Q: What does DFT (r2SCAN) give for Rb3LiCd2H8 in P-3m1?
A: The dNN(Cd–H) is 1.77 angstrom, the dNN(Li–H) is 2.19 angstrom and the dNN(Rb–H) is 2.76 angstrom.

Q: What does DFT (PBEsol) give for Sc2GeTe4 in C2/m (remark: without LO-TO splitting)?
A: The top zone-centre optical mode is 241 cm⁻¹.

Q: What does DFT (r2SCAN) give for Y2NiGe6 in Amm2?
A: The calculated bandgap is 0.00 eV.

Task: estimate the DFT (PBEsol) result for BaYFe2O5 in P4/mmm (remark: not the ground state).
Answer: formation energy -2.28 eV atom⁻¹

Task: estimate the DFT (r2SCAN) result for Zn4TeSe3 in R3m.
Answer: crystal density 5.38 g/cm^3, signed distance to the hull of all other phases (positive above) 23 meV per atom and E_coh per atom 2.72 eV atom⁻¹

Q: What does Boltzmann equation in r²SCAN+rVV10 give for ZnBeTe2 in P-4m2?
A: The relative coherence contribution to the lattice thermal conductivity at room temperature (BTE, r2SCAN) is 0.19 %, the r2SCAN Boltzmann-transport lattice thermal conductivity anisotropy (highest/lowest direction) at room temperature is 1.20, the smallest eigenvalue of the κL tensor at room temperature (r2SCAN-BTE) is 18.86 W/(m·K), the mean relative phonon linewidth at room temperature (BTE, r2SCAN) is 0.50 % and the average lattice thermal conductivity at room temperature (r2SCAN+rVV10) is 21.4 W/(m·K).

Q: What does DFT (r2SCAN) give for VRh in Cmmm?
A: The principal EFG component Vzz at the V site is -3.00 ×10²¹ V/m², the ηQ(V) is 0.26, the magnitude of the V quadrupole coupling constant is 3.78 MHz, the V NQR frequency ν_NQR (highest line) is 0.804 MHz, the principal EFG component Vzz at the Rh site is 0.75 ×10²¹ V/m² and the ηQ(Rh) is 0.62.

Task: estimate the LDA (VWN) result for UAg2Si2 in I4/mmm.
Answer: total magnetic moment per atom 0.50 Bohr magnetons per atom

Q: What does DFT (r2SCAN) give for La12Ni6Al in Im-3?
A: The Drude plasma energy ħΩ_p is 2.11 eV, the Fermi velocity vF (rms) is 2.25 ×10⁵ m/s and the λ × ρ0 is 26.6 ×10⁻¹⁶ Ω m².

Q: What does PET-OMAD-S (machine-learned potential) give for ScLi2Sb in P4/mmm?
A: The bulk modulus B0 is 43 GPa.

Q: What does r²SCAN with HSE06 band edges give for an aluminum vacancy in Ga3AlP4 in I-42m (in the growth regime where the defect forms most readily) (remark: further charges may be stable)?
A: The formation energy (EF = Eg/2) is 3.19 eV.

Q: What does DFT (PBEsol) give for GaB3P2Sb2 in Amm2?
A: The bulk modulus B0 is 103 GPa.

Task: estimate the DFT (r2SCAN) result for Ni(O2)Cl in P-1.
Answer: Curie point Tc 156 K, magnetic transition temperature from mean-field theory (MFT) 376 K, paramagnetic Curie–Weiss temperature 376 K and energy width of the spin-wave spectrum 379 meV

Task: estimate the r²SCAN+U shifted to the HSE06 gap result for Cs2NaTi3F12 in R-3m.
Answer: direct absorption edge (α = 1 μm⁻¹) 3.69 eV, calculated absorption threshold measured from the band-gap energy 0.50 eV, direct absorption edge (α = 10 μm⁻¹) 8.06 eV, absorption coefficient at 589 nm from direct transitions 0.00 per μm and theoretical maximum power conversion efficiency of a 0.5 μm thick solar cell from direct absorption 0.4 %

Task: estimate the MACE-MPA-0 (machine-learned potential) result for NbRuIr2 in P4/mmm.
Answer: V/N 15.2 Å³/atom

Q: What does WC give for Mg2HgCdSe4 in P3m1?
A: The calculated min. direct gap is 0.483 eV.

Task: estimate the r²SCAN+rVV10 result for C13H15NO6 in P-1.
Answer: energy above the convex hull 164 meV per atom, E_coh per atom 4.92 eV atom⁻¹ and crystal density 1.47 g/cm^3

Task: estimate the r²SCAN with HSE06 band edges result for Zn on Ba's site in Ba2ZnMoO6 in Fm-3m (in the growth that favours it most).
Answer: formation energy (EF = Eg/2) 2.89 eV

Task: estimate the DFT (r2SCAN) result for CaWON2 in P1.
Answer: electron DOS effective mass 4.1 m_0, CB effective density of states at room temperature 2.1e+20 cm⁻³, splitting between the lowest and second-lowest conduction bands 0.37 eV, effective mass of a hole (m*h) 3.4 m_0, hole density-of-states effective mass 9.8 m_0 and effective density of states at the valence band edge at room temperature 7.7e+20 cm⁻³

Q: What does r²SCAN+rVV10 give for CoNb2Se6 in C2/m?
A: The DOS at EF is 0.13 per eV per atom.

Task: estimate the r²SCAN+rVV10 result for Ba3Pd2Sb4 in C2/m.
Answer: Drude plasma energy ħΩ_p 1.83 eV, Fermi velocity vF (rms) 3.31 ×10⁵ m/s, λ × ρ0 55.6 ×10⁻¹⁶ Ω m², ωp,min 1.29 eV, ωp,max 2.14 eV and ρλ product along the best axis 44.7 ×10⁻¹⁶ Ω m²

Task: estimate the r²SCAN with spin–orbit coupling result for half-Heusler LuNiBi in F-43m (remark: The undoped crystal's own electrons and holes change the coefficient by 10 μV/K or more up to 10¹⁹ per cm³ at 300 K, up to 10²⁰ at 600 K and up to 10²⁰ at 900 K, and the second set's often at heavier doping and lower temperature too. Those values, of which some even have their sign reversed, hang on the gap, and on giving electrons and holes the same relaxation time. HSE06 gives these bands a gap of 0.09 eV).
Answer: intrinsic conductivity per unit relaxation time (σ/τ) at room temperature 0.26 ×10¹⁸ per Ω m s, intrinsic conductivity per unit relaxation time (σ/τ) at T = 600 K 2.5 ×10¹⁸ per Ω m s and intrinsic conductivity per unit relaxation time (σ/τ) at T = 900 K 6.8 ×10¹⁸ per Ω m s

Q: What does r²SCAN+rVV10 give for C12H8BrCuN2 in P-1?
A: The 11 component of the elastic stiffness tensor in Voigt notation is 19.2 GPa, the 12 component of the elastic stiffness tensor in Voigt notation is 6.0 GPa, the 13 component of the elastic stiffness tensor in Voigt notation is 10.6 GPa, the 22 component of the elastic stiffness tensor in Voigt notation is 14.5 GPa, the 23 component of the elastic stiffness tensor in Voigt notation is 5.7 GPa and the 33 component of the elastic stiffness tensor in Voigt notation is 25.5 GPa.

Q: What does DFT (r2SCAN) give for Cu2Ge3O8 in C2/m?
A: The electron effective mass along b is 31 m_0 and the electron effective mass at 28° from the normal to the bc plane is 33 m_0.